formula  space group  theory  cell volume [Å³]  number of atoms in the cell
MgMn<sub>2</sub>SbN  #123  r²SCAN  77.55  5